First-principles data

hexagonal CaPdPb (P-62m, No. 189) / r2SCAN meta-GGA / resistivity ρ_a at room temperature: 44 micro-ohm cm / ρ_c(300 K): 37 micro-ohm cm
TbAl2Si2 (P-3m1) / r2SCAN meta-GGA / resistivity ρ_a at room temperature: 11 micro-ohm cm / ρ_c(300 K): 110 micro-ohm cm
SrZn2 (Imma) / r2SCAN meta-GGA / resistivity ρ_a at room temperature: 43 micro-ohm cm / resistivity ρ_b at room temperature: 52 micro-ohm cm / ρ_c(300 K): 48 micro-ohm cm
rhombohedral Ti5C4O (R-3m, No. 166) / r2SCAN meta-GGA / resistivity ρ_a at room temperature: 87 micro-ohm cm / ρ_c(300 K): 57 micro-ohm cm
tetragonal Ag2Au3 (I4/mmm, No. 139) / PBEsol + SOC / resistivity ρ_a at room temperature: 2.8 micro-ohm cm / ρ_c(300 K): 3.8 micro-ohm cm
tetragonal Tm2Cu2In (P4/mbm, No. 127) / r2SCAN meta-GGA / resistivity ρ_a at room temperature: 53 micro-ohm cm / ρ_c(300 K): 25 micro-ohm cm
tetragonal LaCoGe3 (I4mm, No. 107) / r2SCAN meta-GGA / resistivity ρ_a at room temperature: 28 micro-ohm cm / ρ_c(300 K): 24 micro-ohm cm
rhombohedral Sc2AsTe (R-3m, No. 166) / PBEsol + SOC / resistivity ρ_a at room temperature: 18 micro-ohm cm / ρ_c(300 K): 42 micro-ohm cm
orthorhombic SrPd2In5 (Immm, No. 71) / r2SCAN meta-GGA / resistivity ρ_a at room temperature: 12 micro-ohm cm / resistivity ρ_b at room temperature: 20 micro-ohm cm / ρ_c(300 K): 16 micro-ohm cm
orthorhombic LiLaSn2 (Cmcm, No. 63) / PBEsol + SOC / resistivity ρ_a at room temperature: 38 micro-ohm cm / resistivity ρ_b at room temperature: 140 micro-ohm cm / ρ_c(300 K): 37 micro-ohm cm
orthorhombic Sc3Sb2Te (Immm, No. 71) / r2SCAN meta-GGA / resistivity ρ_a at room temperature: 21 micro-ohm cm / resistivity ρ_b at room temperature: 20 micro-ohm cm / ρ_c(300 K): 22 micro-ohm cm
tetragonal Ti5GaAl4 (P4/mmm, No. 123) / r2SCAN meta-GGA / resistivity ρ_a at room temperature: 14 micro-ohm cm / ρ_c(300 K): 33 micro-ohm cm
hexagonal WNiP (P-62m, No. 189) / r2SCAN meta-GGA / resistivity ρ_a at room temperature: 100 micro-ohm cm / ρ_c(300 K): 110 micro-ohm cm